First-principles data

[r2SCAN meta-GGA] La2MnCuAs2O2 (P-4m2, tetragonal), at T = 300 K: frequency below which heat is carried (50%) = 59 cm-1, frequency below which heat is carried (90%) = 334 cm-1
[r2SCAN meta-GGA] MgNb2Ir3Sb3 (Cc, monoclinic): electron mass (along b) = 0.50 m_e, electron mass (at 13° from [101]) = 0.56 m_e, electron mass (at 13° from [10−1]) = 0.85 m_e
[r2SCAN meta-GGA] ZrGeO4 (I4_1/amd, tetragonal): highest mode slope = 5.9 cm-1/GPa, highest mode Gruneisen parameter = 1.36, least Gruneisen parameter of modes from 50 cm-1 = -9.2, bulk modulus = 210 GPa [experiment: ZrGeO4 (I41/a): bulk modulus = 238 GPa]
[HSE06 hybrid DFT] Sn(SeO3)2 (R3, rhombohedral): calculated band gap = 4.60 eV
[r2SCAN meta-GGA] SrNbH5 (Pnnm, orthorhombic): mean Bader basin volume (Sr) = 18.9 Å³, mean Bader basin volume (Nb) = 14.0 Å³, mean Bader basin volume (H) = 9.0 Å³
[r2SCAN+U] BaCo(SeO3)2 (Pnma, orthorhombic): net magnetic moment = 0.00 μB per atom
[r2SCAN meta-GGA] Sr2Ag4Si3 (I-4m2, tetragonal) (remark: doubtful): density of states within about 0.2 eV of the Fermi level = 0.288 states/eV per atom
[optB88-vdW] ordered Sr0.8Ca0.2S(100) slab (I4/mmm, tetragonal), 6.3-Å-thick slab: calculated band gap = 1.07 eV
[r2SCAN meta-GGA] Na2Pb2Ge2O7 (P-3): field gradient Vzz (Na) = 0.27 ×10²¹ V/m², field gradient's asymmetry (Na) = 0.00, quadrupole coupling size (Na) = 0.690 MHz, highest NQR line (Na) = 0.345 MHz, field gradient Vzz (Pb) = -38.2 ×10²¹ V/m², field gradient's asymmetry (Pb) = 0.00
[r2SCAN+U] W2(PO4)3 (R-3): energy above hull = 6 meV/atom, density = 4.59 g/cm³
[HSE06 + SOC] BiTeCl (P6_3mc, hexagonal), holes: Seebeck coefficient at 300 K (doping 1e+18 per cm³) = 396 μV/K, Seebeck coefficient at 300 K (doping 1e+19 per cm³) = 201 μV/K, Seebeck coefficient at 300 K (doping 1e+20 per cm³) = 62 μV/K, Seebeck coefficient at 300 K (doping 1e+21 per cm³) = 35 μV/K
[r2SCAN meta-GGA] Cs6NpO6 (R-3, rhombohedral): elastic constant (C11) = 45.8 GPa, elastic constant (C12) = 15.2 GPa, elastic constant (C13) = 16.2 GPa, elastic constant (C33) = 33.6 GPa, elastic constant (C44) = 17.6 GPa, elastic constant (C14) = 5.6 GPa
[r2SCAN+rVV10] Cs2PaCl6 (Fm-3m, cubic): electrons per atom (filled shells, Cs 5p) = 6.0, band centre from the valence band top (filled shells, Cs 5p) = -8.96 eV, electrons per atom (filled shells, Pa 6d) = 2.2, electrons per atom (filled shells, Pa 5f) = 1.8, band centre from the valence band top (filled shells, Pa 5f) = -1.68 eV, electrons per atom (filled shells, Cl 3p) = 5.4
[PET-OMAD-S (machine-learned potential)] Zr3BC3 (P4/mmm, tetragonal): lowest optical phonon at the zone centre (negative if imaginary) = 129.3 cm⁻¹
[r2SCAN+rVV10 with HSE06 band edges] TaB2(0001) (P6/mmm)/GaN(10-10) (P6_3mc) interface (remark: this method failed a lab check: a barrier's change between two metals on one substrate): electron barrier = 1.02 eV, hole barrier = 2.18 eV
[PET-OMAD-S (machine-learned potential)] ThCr2Si2-type BaPd2As2 (I4/mmm), at 4.5 GPa: volume = 19.6 Å³ per atom